Within HSE06 hybrid DFT, HgZnS2 [Pna21] (+2% biaxial strain in the (001) plane, other dimensions held) is found to have an avg. NN distance rNN of 2.436 Å, a shortest Zn–X distance (X in the first shell) of 2.382 Å and a distance from zinc to the furthest atom in its first coordination sphere of 2.397 Å.